Simulation summary

## Ba3V2O3S4 in #173
HSE results
volume of the conventional unit cell: 540.3 Å³
number of formula units Z: 2

## Zr7Pd16Ga8Sn in #225
GGA-PBEsol results
volume of the conventional unit cell (128 atoms): 2067 Å³
volume per atom: 16.15 Å³

## Y3Ga2Sn2 in #12
HSE results
volume of the conventional unit cell: 346.2 Å³
number of formula units Z: 2

## TaW2Mo in #47
GGA-PBE results
volume of the conventional unit cell: 65.83 Å³
number of atoms in the cell: 4